First-principles data

We ran DFT-r2SCAN on ScCu5Zn2 in P4/mmm and found that its product of resistivity and electron mean free path along the least favourable axis is 9.63 ×10⁻¹⁶ Ω m².
When tetragonal MgPt6Bi in P4/mmm, No. 123 is calculated with DFT-r2SCAN, the product of resistivity and electron mean free path along the least favourable axis is 20.9 ×10⁻¹⁶ Ω m².
We ran DFT-r2SCAN on Sc2Co3Ge5 in Cmc21 and found that its product of resistivity and electron mean free path along the least favourable axis is 87.9 ×10⁻¹⁶ Ω m².
We ran DFT-r2SCAN on monoclinic Y2In2Ga in C2/m, No. 12 and found that its product of resistivity and electron mean free path along the least favourable axis is 27.1 ×10⁻¹⁶ Ω m².
When orthorhombic La7Pt2Ge2 in Imm2, No. 44 is calculated with DFT-r2SCAN, the product of resistivity and electron mean free path along the least favourable axis is 55.3 ×10⁻¹⁶ Ω m² and the spin polarization of the current is 44 %.
We ran DFT-r2SCAN on monoclinic Mo2NiP3 in C2/m, No. 12 and found that its product of resistivity and electron mean free path along the least favourable axis is 28.5 ×10⁻¹⁶ Ω m².
When monoclinic CuZn6Al2 in C2/m, No. 12 is calculated with DFT-r2SCAN, the product of resistivity and electron mean free path along the least favourable axis is 13.6 ×10⁻¹⁶ Ω m².
We ran DFT-r2SCAN on monoclinic HfZr5Pd6 in C2/m, No. 12 and found that its product of resistivity and electron mean free path along the least favourable axis is 28.3 ×10⁻¹⁶ Ω m² and its spin polarization of the current is -1 %.
We ran DFT-r2SCAN on MgHg2 in I4/mmm and found that its product of resistivity and electron mean free path along the least favourable axis is 17.7 ×10⁻¹⁶ Ω m².
We ran DFT-r2SCAN on orthorhombic FePd5Cu6 in Immm, No. 71 and found that its product of resistivity and electron mean free path along the least favourable axis is 14.3 ×10⁻¹⁶ Ω m² and its spin polarization of the current is 53 %.
When tetragonal Ca2Ni4PtGe3 in P-4m2, No. 115 is calculated with DFT-r2SCAN, the product of resistivity and electron mean free path along the least favourable axis is 17.8 ×10⁻¹⁶ Ω m².
When tetragonal LaZn2Ge2 in I4/mmm, No. 139 is calculated with DFT-r2SCAN, the product of resistivity and electron mean free path along the least favourable axis is 20.3 ×10⁻¹⁶ Ω m².
We ran DFT-r2SCAN on Sc8Rh in I4/mmm and found that its product of resistivity and electron mean free path along the least favourable axis is 28.1 ×10⁻¹⁶ Ω m² and its spin polarization of the current is -17 %.
We ran DFT-r2SCAN on monoclinic Pu2Tc2Ge2C in C2/m, No. 12 and found that its product of resistivity and electron mean free path along the least favourable axis is 35.8 ×10⁻¹⁶ Ω m².
We ran DFT-r2SCAN on rhombohedral LaAl3Ge3 in R-3, No. 148 and found that its product of resistivity and electron mean free path along the least favourable axis is 897 ×10⁻¹⁶ Ω m².
We ran DFT-r2SCAN on orthorhombic Ti2AlSn3 in Amm2, No. 38 and found that its product of resistivity and electron mean free path along the least favourable axis is 39.4 ×10⁻¹⁶ Ω m².
When YTiNi2 in P4/mmm is calculated with DFT-r2SCAN, the product of resistivity and electron mean free path along the least favourable axis is 26.9 ×10⁻¹⁶ Ω m².
We ran DFT-r2SCAN on tetragonal Pu2Pt4GaSi3 in P-4m2, No. 115 and found that its product of resistivity and electron mean free path along the least favourable axis is 41.5 ×10⁻¹⁶ Ω m².
We ran DFT-r2SCAN on orthorhombic ordered LaGe1.5Si0.5 in Fmmm, No. 69 and found that its product of resistivity and electron mean free path along the least favourable axis is 29.8 ×10⁻¹⁶ Ω m².
We ran DFT-r2SCAN on monoclinic Y5ZrN6 in C2/m, No. 12 and found that its product of resistivity and electron mean free path along the least favourable axis is 29.0 ×10⁻¹⁶ Ω m².
We ran r²SCAN+rVV10 on tetragonal BaAuBi in I41md, No. 109 and found that its product of resistivity and electron mean free path along the least favourable axis is 169 ×10⁻¹⁶ Ω m².
We ran DFT-r2SCAN on monoclinic Ti3W in P21/m, No. 11 and found that its product of resistivity and electron mean free path along the least favourable axis is 15.5 ×10⁻¹⁶ Ω m².
We ran DFT-r2SCAN on orthorhombic PrNiC2 in Amm2, No. 38 and found that its product of resistivity and electron mean free path along the least favourable axis is 33.2 ×10⁻¹⁶ Ω m².
When YCoRu in Imma is calculated with DFT-r2SCAN, the product of resistivity and electron mean free path along the least favourable axis is 21.8 ×10⁻¹⁶ Ω m².